* kanonaite (AlMnO₅Si): r2SCAN+U electron effective mass m* 3.90 mₑ
* Hf₃Te₂ [I4/mmm, #139], Gd_Hf (10-fold site), 1 in 15: rVV10 N(E) within ~0.4 eV of EF 0.723 states/eV per atom, spin polarisation of the electronic states near the Fermi level -1.86 %, total spin moment ms of the cell 7.153 μB, largest local magnetic moment (spin contribution) 7.135 μB
* Al₄CN₂O [I4̄2m, #121], holes: r2SCAN with spin–orbit coupling absolute Seebeck coefficient S(T = 300 K) at doping level N = 1e+18 cm⁻³ 599 μV K⁻¹, absolute Seebeck coefficient S(T = 300 K) at doping level N = 1e+19 cm⁻³ 402 μV K⁻¹, absolute Seebeck coefficient S(T = 300 K) at doping level N = 1e+20 cm⁻³ 211 μV K⁻¹, absolute Seebeck coefficient S(T = 300 K) at doping level N = 1e+21 cm⁻³ 67 μV K⁻¹
* TiPd2CuIn2 [P-3m1]: HSE largest local moment 0.92 μB, saturation magnetisation μ_0M_s 0.00 T, energy advantage of parallel spin alignment over the best alternative arrangement -33 meV per magnetic atom
* Fe₂OSe₂Sr [Pmmn, #59]: r²SCAN ΔEf -1.38 eV atom⁻¹
* P₂YbZn₂ [P3̄m1, #164]: r²SCAN reflectance (λ = 450 nm) 39 %, reflectance (λ = 550 nm) 32 %, reflectance (λ = 633 nm) 32 %, reflectance (λ = 650 nm) 32 %
* MgCN2 [I-4m2]: GGA-PBEsol εs 5.6
* copper vanadium telluride [P4̄3m, #215], temperature: 600, bands: hse06, carriers: holes, doping: 19: strained cells' stresses (r2SCAN) longitudinal modulus M passed to AMSET 61 GPa
* CaMgAu2 [R-3m], (11-20) surface, 7.0 Å film: r²SCAN calculated Eg 0.00 eV
* Br₆PaTi [C2/m, #12]: r2SCAN+U+rVV10 distance to the convex hull 27 meV/atom, mass density 4.93 g/cm^3, formation energy per atom including spin-orbit coupling -1.571 eV atom⁻¹
* N₆Sr₅Ti₂ [C2/c, #15], Srᵢ: HSE (remark: further charges may be stable) ε(2+/1+) − Ev 2.21 eV, Ec − ε(2+/1+) 0.38 eV
* FeHfRuZr [F4̄3m, #216]: r²SCAN elastic constant C11 304 GPa, elastic constant C12 105 GPa, elastic constant C44 64.3 GPa